Computed values

Q: What does r2SCAN give for strontium titanium trioxide (space group R3c)?
A: The unit cell volume (hexagonal axes, 30 atoms) is 360.3 Å³ and the volume per atom is 12.01 Å³.

Task: estimate the r2SCAN result for MgZnBeO3 (space group Pmn21).
Answer: volume of the unit cell 109.1 Å³, number of formula units Z 2 and volume per atom 9.090 Å³

Q: What does MACE-MPA-0 (machine-learned potential) give for FeRhTi2 (space group Fm-3m)?
A: The unit-cell volume is 225.9 Å³, the number of atoms in the cell is 16 and the volume per atom is 14.12 Å³.

Q: What does SevenNet-l3i5 (machine-learned potential) give for AlPO4 (space group P21)?
A: The unit cell volume is 196.3 Å³ and the number of formula units Z is 2.

Task: estimate the optB86b-vdW result for LiSbO2 (space group C2/c).
Answer: unit cell volume 243.4 Å³ and number of formula units Z 4

Task: estimate the r2SCAN+rVV10 result for CsS4TlW (space group P21/m).
Answer: unit cell volume 423.5 Å³ and number of atoms in the cell 14

Task: estimate the PET-MAD-S 1.6 (machine-learned potential) result for Ga3AlN4 (space group Cm).
Answer: cell volume V (16 atoms) 178.1 Å³

Task: estimate the PET-OMAD-S (machine-learned potential) result for Al2InSbSr (space group P3m1).
Answer: conventional cell volume (5 atoms) 137.0 Å³ and volume per atom 27.40 Å³

Task: estimate the r2SCAN+rVV10 result for F7NbOSe (space group Pnma).
Answer: unit-cell volume 589.2 Å³, number of formula units Z 4 and volume per atom 14.73 Å³

Q: What does PBEsol give for AlSnTa4 (space group I422)?
A: The unit cell volume (Z = 2) is 215.4 Å³.

Task: estimate the HSE06 result for RbO4Br (space group Pnma).
Answer: conventional cell volume 461.5 Å³ and number of formula units Z 4

Task: estimate the PW91 result for AgAl (space group R-3m).
Answer: volume of the conventional unit cell (hexagonal axes) 206.9 Å³ and number of formula units Z 6